First-principles data

r²SCAN gives triclinic Co₁₃Ir₂ (space group P-1, No. 2) a cohesive energy per atom of 5.03 eV atom⁻¹, a density of states at the Fermi energy of 0.71 per eV per atom, an unrenormalized Sommerfeld coefficient γ_0 of 24.9 mJ/(mol K²), a calculated density of 11.1 g cm⁻³ and a ΔH_f (incl. SOC) of 0.019 eV atom⁻¹.
PBEsol+DMFT gives ErPdAsP (space group P4/nmm) a Sommerfeld coefficient γ of 6.972 mJ/(mol K²).
PET-MAD, harmonic, at constant volume, on a structure that the potential relaxed and DFT didn't predicts that orthorhombic Cu₂Be₂GeO₅ (space group Ibam, No. 72) has a harmonic heat capacity at 298 K by a learned potential of 166 J/(mol K).
r²SCAN predicts that Pt2CuGe (space group P4/mmm) has an E_hull of 98 meV per atom, a cohesive energy per atom of 5.03 eV atom⁻¹, a density of states at the Fermi energy of 0.32 per eV per atom, an unrenormalized Sommerfeld coefficient γ_0 of 3.00 mJ/(mol K²), a calculated density of 15.37 g cm⁻³ and a ΔH_f (incl. SOC) of -0.223 eV atom⁻¹.
r²SCAN+U predicts that triclinic Cu₇Mn₁₁O₂₄ (space group P1, No. 1) has an E_hull of 24 meV per atom, a density of states at the Fermi energy of 0.06 per eV per atom, an unrenormalized Sommerfeld coefficient γ_0 of 5.9 mJ/(mol K²) and a calculated density of 5.42 g cm⁻³.
r²SCAN+rVV10, harmonic, at constant volume gives cubic Th₃Sb₂As₂ (space group I2₁3, No. 199) a C_v (r2SCAN, harmonic, T = 298 K) of 169.4 J/(mol K).
PBEsol+DMFT predicts that hexagonal YRh₂Zn₃ (space group P6/mmm, No. 191) has a Sommerfeld coefficient γ of 7.146 mJ/(mol K²).
r²SCAN predicts that rhombohedral Nb₄Re (space group R-3m, No. 166) has an E_hull of 0.0 meV per atom, a cohesive energy per atom of 6.85 eV atom⁻¹, a density of states at the Fermi energy of 0.75 per eV per atom, an unrenormalized Sommerfeld coefficient γ_0 of 8.85 mJ/(mol K²), a calculated density of 10.79 g cm⁻³ and a ΔH_f (incl. SOC) of -0.188 eV atom⁻¹.